First-principles data

According to r²SCAN, MgPt$_2$Au intermetallic in #139 has a field gradient Vzz (Mg) of -0.69 ×10²¹ V/m², a field gradient's asymmetry (Mg) of 0.00, a quadrupole coupling size (Mg) of 3.31 MHz and a highest NQR line (Mg) of 0.993 MHz.
According to r²SCAN, calcium gold silicide (CaAu$_2$Si$_2$) in #139 has a field gradient Vzz (Ca) of -0.02 ×10²¹ V/m², a field gradient Vzz (Si) of -0.75 ×10²¹ V/m² and a field gradient's asymmetry (Si) of 0.00.
At the r²SCAN level, Pb5MgTi2Nb2O15 in Cm shows a field gradient Vzz (Mg) of 0.66 ×10²¹ V/m², a field gradient's asymmetry (Mg) of 0.52, a quadrupole coupling size (Mg) of 3.17 MHz and a highest NQR line (Mg) of 0.909 MHz.
At the r²SCAN level, PdGeTe in Pca21 shows a field gradient Vzz (Pd) of 2.05 ×10²¹ V/m², a field gradient's asymmetry (Pd) of 0.43, a quadrupole coupling size (Pd) of 32.7 MHz, a highest NQR line (Pd) of 9.49 MHz, a field gradient Vzz (Ge) of 8.80 ×10²¹ V/m² and a field gradient's asymmetry (Ge) of 0.40.
At the r²SCAN level, HfAgZn intermetallic in #187 shows a field gradient Vzz (Zn) of 6.70 ×10²¹ V/m², a field gradient's asymmetry (Zn) of 0.00, a quadrupole coupling size (Zn) of 19.8 MHz and a highest NQR line (Zn) of 5.93 MHz.
According to r²SCAN, yttrium platinum silicide (YPt$_2$Si$_2$) in #69 has a field gradient Vzz (Y) of 4.40 ×10²¹ V/m² and a field gradient's asymmetry (Y) of 0.37.
According to r²SCAN, MoRh$_5$Pt$_6$ intermetallic in #71 has a field gradient Vzz (Mo) of -0.85 ×10²¹ V/m², a quadrupole coupling size (Mo) of 0.454 MHz and a highest NQR line (Mo) of 0.136 MHz.
According to r²SCAN, silver palladium fluoride (AgPd$_2$F$_6$) in #12 has a field gradient Vzz (Ag) of -4.69 ×10²¹ V/m² and a field gradient's asymmetry (Ag) of 0.09.
At the r²SCAN level, Mg$_3$ZrRh$_2$ intermetallic in #38 shows a field gradient Vzz (Zr) of 2.80 ×10²¹ V/m², a field gradient's asymmetry (Zr) of 0.75, a quadrupole coupling size (Zr) of 11.9 MHz and a highest NQR line (Zr) of 3.28 MHz.
At the r²SCAN level, UPdGe in Pnma shows a field gradient Vzz (Pd) of 7.05 ×10²¹ V/m², a field gradient's asymmetry (Pd) of 0.42, a quadrupole coupling size (Pd) of 112 MHz, a highest NQR line (Pd) of 32.7 MHz, a field gradient Vzz (Ge) of 3.80 ×10²¹ V/m² and a field gradient's asymmetry (Ge) of 0.31.
At the r²SCAN level, C2 In1 Nb4 O1 in #187 shows a field gradient Vzz (O) of 0.53 ×10²¹ V/m², a field gradient's asymmetry (O) of 0.00, a quadrupole coupling size (O) of 0.327 MHz and a highest NQR line (O) of 0.098 MHz.
According to r2SCAN+rVV10, cesium rubidium palladium chloride (CsRbPdCl$_4$) in #47 has a field gradient Vzz (Cs) of 4.03 ×10²¹ V/m², a field gradient's asymmetry (Cs) of 0.31, a quadrupole coupling size (Cs) of 0.334 MHz, a highest NQR line (Cs) of 0.071 MHz, a field gradient Vzz (Rb) of -2.13 ×10²¹ V/m² and a field gradient's asymmetry (Rb) of 0.82.